Calculated properties

1. Ba2NbOS3 (space group No. 71): DFT-r2SCAN conventional cell volume 326.3 Å³, number of atoms in the cell 14
2. KAcPdO3 (space group No. 12): DFT-r2SCAN conventional cell volume 404.2 Å³, number of formula units Z 4
3. HfSe2 (space group No. 141): DFT-PBEsol conventional cell volume (12 atoms) 302.8 Å³
4. ordered CaSe0.8Te0.2 (space group No. 71): DFT-PBEsol conventional cell volume (20 atoms) 528.9 Å³, volume per atom 26.45 Å³